Computed values

crystal & space group & system & theory & remark & result \\
\hline
silicon & - & indium–antimony defect pair (In_Si–Sb_Si) & HSE06 & - & net spin moment (charge 0) 0 μB \\
α-alumina & - & vacancy–hydrogen defect pair (Va_Al–H_i) & HSE06 & - & net spin moment (charge -1) 1 μB; net spin moment (charge -2) 0 μB \\
monoclinic HfO2 & P21/c & S on O's site next to Si on Hf's site & HSE06 & S_O–Si_Hf(+4) has rearranged away from the named sites; a level of S_O–Si_Hf may be missing & net spin moment (charge +4) 0 μB \\
cadmium telluride & - & vacant tellurium site & HSE06 & - & net spin moment (charge +2) 0 μB; net spin moment (charge 0) 0 μB \\
carbon & Fd-3m & silicon–hydrogen defect pair (Si_C–H_i) & HSE06 & Si_C–H_i(0) is lower with its parts further apart & net spin moment (charge 0) 1 μB \\
zinc blende SiGe & - & carbon–vacancy defect pair (C_Si–Va_Ge), ordered alloy phase & HSE06 & C_Si–v_Ge(0) can rearrange into a lower defect; another spin is within 0.1 eV & net spin moment (charge 0) 0 μB \\
bixbyite indium oxide & - & carbon–silicon defect pair (C_O–Si_In) & HSE06 & the host may rearrange around C_O–Si_In(+7); C_O–Si_In(+7) may not be converged & net spin moment (charge +7) 0 μB \\
A-type lanthanum oxide & - & vacancy–vacancy defect pair (Va_O–Va_O) & HSE06 & - & net spin moment (charge +3) 1 μB; net spin moment (charge +1) 1 μB; net spin moment (charge 0) 0 μB; net spin moment (charge -1) 1 μB \\
zinc oxide & - & indium–sulfur defect pair (In_Zn–S_O) & HSE06 & - & net spin moment (charge +1) 0 μB \\
gallium nitride & - & germanium–zinc defect pair (Ge_Ga–Zn_Ga) & HSE06 & - & net spin moment (charge 0) 0 μB \\
cubic yttrium oxide & Ia-3 & silicon–vacancy defect pair (Si_Y–Va_Y) & HSE06 & Si_Y–v_Y(+2) can rearrange into a lower defect; the host may rearrange around Si_Y–v_Y(+2); a lower state of Si_Y–v_Y(+2) may be missing & net spin moment (charge +2) 2 μB \\
gallium arsenide & - & hydrogen in an interstitial position & HSE06 & - & net spin moment (charge +1) 0 μB; net spin moment (charge -1) 0 μB \\
HZO & Pc & aluminum–lanthanum defect pair (Al_Hf–La_Zr), ordered alloy phase & HSE06 & Al_Hf–La_Zr(0) can rearrange into a lower defect; the host may rearrange around Al_Hf–La_Zr(0); Al_Hf–La_Zr can rearrange into a lower defect & net spin moment (charge 0) 0 μB \\
IGZO & P2/m & vacancy–vacancy defect pair (Va_In–Va_O), ordered alloy phase & HSE06 & the host may rearrange around v_In–v_O(+2); a lower state of v_In–v_O(+2) may be missing & net spin moment (charge +2) 1 μB \\
zinc-blende ZnSe & F-43m & Al on Zn's site next to Li on Zn's site & HSE06 & - & net spin moment (charge 0) 0 μB \\
α-quartz GeO2 & P3121 & Y on Ge's site & HSE06 & Y_Ge can rearrange into a lower defect; the host may rearrange around Y_Ge(+1); another spin is within 0.1 eV & net spin moment (charge +1) 2 μB \\
gallium antimonide & - & tellurium–tellurium defect pair (Te_Sb–Te_Sb) & HSE06 & - & net spin moment (charge +2) 0 μB \\
monoclinic ZrO2 & P21/c & In on Zr's site & HSE06 & - & net spin moment (charge 0) 1 μB; net spin moment (charge -1) 0 μB \\
CuAu-I ordered InGaAs2 & P-4m2 & silicon–vacancy defect pair (Si_Ga–Va_Ga), ordered alloy phase & HSE06 & Si_Ga–v_Ga can rearrange into a lower defect & net spin moment (charge -1) 1 μB \\
β-Ga2O3 & C2/m & Be on Ga's site next to interstitial Ga & HSE06 & Be_Ga–Ga_i(+2) has rearranged away from the named sites & net spin moment (charge +2) 0 μB \\
β-silicon carbide & - & nitrogen–hydrogen defect pair (N_C–H_i) & HSE06 & - & net spin moment (charge +2) 0 μB; net spin moment (charge 0) 0 μB \\
alpha-quartz SiO2 & P3221 & Ge on Si's site next to Sn on Si's site & HSE06 & - & net spin moment (charge 0) 0 μB; net spin moment (charge -1) 1 μB \\
cubic Sc2O3 & Ia-3 & Al on Sc's site next to F on O's site & HSE06 & - & net spin moment (charge +1) 0 μB; net spin moment (charge 0) 1 μB; net spin moment (charge -1) 0 μB \\
zinc-blende InP & F-43m & C on P's site next to S on P's site & HSE06 & - & net spin moment (charge 0) 0 μB \\